Simulation summary

Q: What does r2SCAN give for ZrAl4C4 (space group P-3m1)?
A: The incompressibility is 185 GPa.

Task: estimate the r²SCAN+rVV10 result for the niobium monoxide-type NbO(110)–Nb(110) interface.
Answer: W_sep 3.72 J/m², interfacial work of adhesion (bounded above by 2γ of the metal) 3.72 J/m², wetting angle 60 ° and vertical distance across the interface 1.58 Å

Q: What does r2SCAN give for ScTiO (space group Imma)?
A: The density ρ is 4.32 g/cc, the decomposition energy (negative if stable) is 137 meV atom⁻¹, the E_coh is 5.86 eV atom⁻¹ and the DOS at the Fermi level is 0.63 per eV per atom.

Q: What does LDA give for TiMoPtAl3 (space group Amm2) (remark: doubtful: it includes the strain energy of another functional's geometry)?
A: The formation enthalpy is -0.59 eV atom⁻¹.

Q: What does r²SCAN+U give for Mg30CoNbO32 (space group P4/mmm)?
A: The electron effective mass m* is 39.00 m_e.

Task: estimate the r2SCAN result for LiHfAl6 (space group P4/mmm).
Answer: g(EF) 0.33 per eV per atom

Q: What does r²SCAN+rVV10 give for the (11-2) face of CuIn5Te8 (space group C2)?
A: The surface energy per unit area is 0.54 J/m².

Q: What does r2SCAN give for ZnSeF (space group C2) (300 K)?
A: The size of cubic forces relative to harmonic forces in per cent for classical thermal motion is 25, the percentage of the inverse lifetime of heat-carrying phonons due to four-phonon collisions is 33 and the Wigner coherence term as a percentage of total κL is 5.

Task: estimate the r²SCAN+rVV10 with HSE06 band edges result for the rhombohedral AlF3(01-12)/SiO2(001) (P41212) heterojunction.
Answer: VBO (AlF3 − SiO2) -1.87 eV and CBO (AlF3 − SiO2) 1.32 eV

Task: estimate the r²SCAN+U+rVV10 result for MgMn3Cl8 (space group R-3m).
Answer: VB1–VB2 splitting in the spin channel of the VBM 0.00 eV

Q: What does r²SCAN+U and PBEsol+U give for AlW3O8 (space group P-1)?
A: The largest ωLO among the polar modes is 837 1/cm.

Q: What does r²SCAN with HSE06 band edges give for interstitial S in SrCa5S6 (space group C2/m) (in the growth that favours it most)?
A: The charge-state +2 formation energy (EF at the VB maximum) is 1.52 eV, the charge-state +1 formation energy (EF at the VB maximum) is 1.23 eV, the charge-state 0 formation energy (EF at the VB maximum) is 1.69 eV, the charge-state -1 formation energy (EF at the VB maximum) is 5.25 eV and the charge-state -2 formation energy (EF at the VB maximum) is 8.49 eV.

Task: estimate the HSE06 result for hole transport in DyNiSb (space group F-43m).
Answer: highest power factor normalised by the relaxation time at 300 K 9.0 ×10¹⁰ W/(m K² s), highest power factor normalised by the relaxation time at 600 K 23 ×10¹⁰ W/(m K² s) and highest power factor normalised by the relaxation time at 900 K 41 ×10¹⁰ W/(m K² s)

Task: estimate the r2SCAN result for BaRhBN (space group P4/nmm).
Answer: abs. cross section per particle volume (small sphere in water, 400–700 nm) 23 μm²/μm³ and abs. cross section per particle volume (small sphere in water, 700–1350 nm) 11 μm²/μm³

Task: estimate the HSE06+D3(BJ) result for Rh on the Pt site (RhPt) (site 4 of 4) in Pt4SSe7 (space group P3m1) (1 of 12 replaced).
Answer: energy of substitution -0.68 eV

Task: estimate the r2SCAN result for titanite-type CaAlSiO4F (600 K).
Answer: lattice thermal conductivity κL in the a direction 4.3 W/(m·K), lattice thermal conductivity κl in the b direction 4.1 W/(m·K) and lattice thermal conductivity along [001] 3.2 W/(m·K)

Task: estimate the r2SCAN result for GdB2C2 (space group P4/mbm) (remark: metallic, and in good metals electrons carry most of the heat).
Answer: Pugh ratio (K/G) 1.38, vl 7.42 km s⁻¹, transverse sound velocity 4.50 km s⁻¹, average sound velocity 4.98 km s⁻¹, Debye temperature (ΘD) 677 K and glass limit of κ_lat 1.9 W/(m·K)

Task: estimate the r2SCAN result for Hf2ZrPd4Sb4 (space group I-42m) (600 K).
Answer: lattice component of thermal conductivity (κl) 3.5 W/(m·K), phonon thermal conductivity of the isotopically pure crystal 3.5 W/(m·K), lattice thermal conductivity at a crystallite size of 100 nm 2.3 W/(m·K), thermal diffusivity due to phonons 2.0 mm²/s, ρc_v 1.80 MJ/(m³ K) and heat-capacity-weighted anharmonic linewidth-to-frequency ratio in percent 1.3

Task: estimate the r²SCAN with HSE06 band edges result for Pm on the Hg site (PmHg) in MgHgZn2S4 (space group I-42m) (remark: further charges may be stable; 4f levels left out).
Answer: (−/+) defect level above the top of the valence band 2.62 eV and (−/+) defect level below the bottom of the conduction band 0.06 eV

Q: What does HSE06 give for MnGe3Cl8 (space group P1)?
A: The highest Mn on-site moment magnitude within atom-centered spheres is 4.46 μ_B.

Task: estimate the PBEsol result for NpCo2Si2 (space group I4/mmm) (remark: not the ground state).
Answer: mean atomic volume 14.1 Å3/atom

Task: estimate the r²SCAN+rVV10 result for Sr6N3I2Cl (space group P-3m1).
Answer: minimum Sr–N interatomic distance 2.64 Å, minimum Sr–Cl interatomic distance 3.12 Å and minimum Sr–I interatomic distance 3.42 Å

Task: estimate the r²SCAN+rVV10 result for cubic Rh(100) on cubic CaO(100).
Answer: closest atomic contact across the interface 2.34 Å and interfacial dipole 2.77 eV

Task: estimate the r2SCAN result for Ca2AgGa4Al3 (space group P-4m2).
Answer: principal EFG component Vzz at the Ca site 0.96 ×10²¹ V/m², EFG asymmetry (Ca) 0.47, Ca quadrupolar coupling constant CQ (absolute value) 0.951 MHz, position of the highest-frequency peak in the calcium NQR spectrum 0.199 MHz, principal EFG component Vzz at the Ag site -3.05 ×10²¹ V/m² and EFG asymmetry (Ag) 0.00

Q: What does rVV10 give for SrPbO2 (space group Pmc21)?
A: The mean atomic volume is 18.1 Å3/atom.

Task: estimate the r²SCAN+rVV10 result for SrYMnSe4 (space group P21/m).
Answer: ΔE_hull 102 meV atom⁻¹, E_coh 4.60 eV atom⁻¹ and density ρ 5.17 g/cc

Q: What does rev-vdW-DF2 give for Ti2V2C3 (space group R3m) (+1% biaxial strain in the (0001) plane)?
A: The average DOS within approximately ±0.2 eV of the Fermi level is 0.524 states/eV per atom.

Task: estimate the r²SCAN+rVV10 result for single-layer WSSe (S side down) on a W(110) electrode.
Answer: unrelaxed interfacial cleavage energy 1.611 J/m², out-of-plane spacing between the 2D layer and the electrode 2.386 Å, WF of the contact 5.023 eV and vacuum level shift on adding the 2D layer -1.082 eV

Q: What does PBEsol give for beta-NaFeO2-type ZnGeN2 ((001) plane strained biaxially by +2.25%, remaining dimensions unchanged)?
A: The lowest optical-branch frequency at the BZ center (negative for an imaginary mode) is 125.9 1/cm, the average high-frequency dielectric constant is 6.288 and the direction-averaged n(0) is 2.508.
As measured, ZnGeN2 (Pna21) has a refractive index of 2.34 (film, at 632.8 nm, in the basal plane, TM guided mode, assumed to be n_y).

Task: estimate the r²SCAN+SOC result for electrons in SrB4O6F2 (space group P-1).
Answer: Seebeck coefficient α for a doping density of 1e+18/cm³ at 900 K -582 μV/K, Seebeck coefficient α for a doping density of 1e+19/cm³ at 900 K -385 μV/K, Seebeck coefficient α for a doping density of 1e+20/cm³ at 900 K -197 μV/K and Seebeck coefficient α for a doping density of 1e+21/cm³ at 900 K -57 μV/K

Task: estimate the r2SCAN result for Ag2ZnGa3 (space group C2/m).
Answer: resistivity–mean free path product along the worst axis 13.6 ×10⁻¹⁶ Ω m²

Q: What does r2SCAN give for Y4Ga2Sn5 (space group P2/m)?
A: The principal EFG component Vzz at the Ga site is -4.45 ×10²¹ V/m², the EFG asymmetry (Ga) is 0.78, the Ga quadrupolar coupling constant CQ (absolute value) is 18.4 MHz and the position of the highest-frequency peak in the gallium NQR spectrum is 10.1 MHz.